Li2(BF4)(BH4) [I-42d] by r2SCAN -> net magnetic moment 0.00 μB per formula unit
2H-BaNiO3 [P63/mmc] by r2SCAN+U+rVV10 -> net magnetic moment 0.00 μB per formula unit
TlBr2 [Pnna, No. 52] by HSE06 -> net magnetic moment 0.00 μB per formula unit
Fe2PtPd [P4/mmm] by optB88-vdW -> net magnetic moment 6.67 μB per formula unit
Li5TmMg2Ir2 [R-3m] by r2SCAN (remark: 4f moments left out) -> net magnetic moment 0.00 μB per formula unit
La2VNiO6 [R-3, No. 148] by PBEsol (remark: not the ground state) -> net magnetic moment 2.39 μB per formula unit
RuOF [P4_2/m, No. 84] by r2SCAN -> net magnetic moment 0.00 μB per formula unit
CuCoF5 [C2/c, No. 15] by r2SCAN+U -> net magnetic moment 0.00 μB per formula unit
Co2ZnAl3 [P4/mmm] by r2SCAN -> net magnetic moment 0.00 μB per formula unit
Na2VO3 [Pnma, No. 62] by r2SCAN+U (remark: the magnetic order is undecided) -> net magnetic moment 1.00 μB per formula unit
Co4GeSi [P4/mmm, No. 123] by r2SCAN (remark: another spin order may be lower) -> net magnetic moment 2.58 μB per formula unit
iron oxyfluoride (FeOF) [Pmn2_1, No. 31] by PBEsol -> net magnetic moment 0.00 μB per formula unit